{"formula": "Li3MgCr2Pd18", "sg": "I4mm", "xc": "SevenNet-0 (machine-learned potential)", "remark": "not the ground state", "lowest optical-branch frequency at the BZ center (negative for an imaginary mode) [cm⁻¹]": 34.93}
{"formula": "BiGeTe2", "sg": "R-3m", "xc": "GGA-PBEsol", "lowest optical-branch frequency at the BZ center (negative for an imaginary mode) [cm⁻¹]": 50.24}
{"formula": "Cd2Zn2TeS3", "sg": "Cm", "xc": "GGA-PBEsol", "lowest optical-branch frequency at the BZ center (negative for an imaginary mode) [cm⁻¹]": 34.22}
{"formula": "CsHS", "sg": "P21/m", "xc": "GGA-PBEsol", "lowest optical-branch frequency at the BZ center (negative for an imaginary mode) [cm⁻¹]": 14.37, "one-third of the trace of the high-frequency dielectric tensor": 2.985, "directionally averaged long-wavelength refractive index": 1.728}
{"formula": "Pt2TiS3Se3", "sg": "#8", "xc": "rVV10", "lowest optical-branch frequency at the BZ center (negative for an imaginary mode) [cm⁻¹]": 24.78}
{"formula": "Mg2Sn2SSe3", "sg": "Pmm2", "xc": "MACE-MPA-0 (machine-learned potential)", "lowest optical-branch frequency at the BZ center (negative for an imaginary mode) [cm⁻¹]": -56.32}
{"formula": "AlTi2C", "sg": "#166", "case": "(11-20)-plane biaxial strain: -1.5%", "xc": "r²SCAN", "lowest optical-branch frequency at the BZ center (negative for an imaginary mode) [cm⁻¹]": 191.2}
{"formula": "Zn3CdSe3Te", "sg": "#25", "xc": "PET-OMat-S (machine-learned potential)", "lowest optical-branch frequency at the BZ center (negative for an imaginary mode) [cm⁻¹]": 45.41}
{"formula": "In2Ni4ScLa", "sg": "#187", "xc": "PET-OMat-S (machine-learned potential)", "lowest optical-branch frequency at the BZ center (negative for an imaginary mode) [cm⁻¹]": 70.21}
{"formula": "Cu5Co", "sg": "#123", "xc": "HSE", "remark": "doubtful: the run may have ended in a false, metastable or unconverged electronic or spin state", "lowest optical-branch frequency at the BZ center (negative for an imaginary mode) [cm⁻¹]": -134.2}
{"formula": "LuOsSi3", "sg": "I4mm", "xc": "MACE-MPA-0 (machine-learned potential)", "lowest optical-branch frequency at the BZ center (negative for an imaginary mode) [cm⁻¹]": 75.63}
{"formula": "LuLa3S6", "sg": "#156", "xc": "r²SCAN", "lowest optical-branch frequency at the BZ center (negative for an imaginary mode) [cm⁻¹]": 47.71, "one-third of the trace of the high-frequency dielectric tensor": 6.328, "directionally averaged long-wavelength refractive index": 2.515, "Δn (ne − no)": -0.038}
{"formula": "Zn2Cd2MgSe5", "sg": "#44", "xc": "r²SCAN", "lowest optical-branch frequency at the BZ center (negative for an imaginary mode) [cm⁻¹]": 35.20}
{"formula": "Zn4CoMn", "sg": "#123", "case": "under uniaxial strain of -3% in the [100] direction, other dimensions fixed", "xc": "GGA-PBEsol", "lowest optical-branch frequency at the BZ center (negative for an imaginary mode) [cm⁻¹]": 94.50}
{"formula": "Tl4C2Te5Se", "sg": "#5", "xc": "PET-MAD-S 1.6 (machine-learned potential)", "lowest optical-branch frequency at the BZ center (negative for an imaginary mode) [cm⁻¹]": 14.47}
{"formula": "CaCP2", "sg": "#166", "xc": "LDA", "lowest optical-branch frequency at the BZ center (negative for an imaginary mode) [cm⁻¹]": 148.3}